Computed values

formula	symmetry	theory	remark	undoped conductivity over relaxation time (300 K) [×10¹⁸ per Ω m s]	undoped conductivity over relaxation time (600 K) [×10¹⁸ per Ω m s]	undoped conductivity over relaxation time (900 K) [×10¹⁸ per Ω m s]
BaAgBiTe3	P21/m	r2SCAN with spin–orbit coupling	The undoped crystal's own electrons and holes change the coefficient by 10 μV/K or more up to 10¹⁸ per cm³ at 300 K, up to 10¹⁹ at 600 K and up to 10²⁰ at 900 K, and the second set's often at heavier doping and lower temperature too. Those values, of which some even have their sign reversed, hang on the gap, and on giving electrons and holes the same relaxation time. r2SCAN usually makes a gap too narrow. HSE06 gives these bands a gap of 0.54 eV	0.013	0.51	1.8